Simulation summary

## AsF3 (Pna21), at 1.5 GPa
r2SCAN+D3(BJ) results
longest distance from As to its first shell of neighbours: 1.756 Å
change in volume: -8.122 %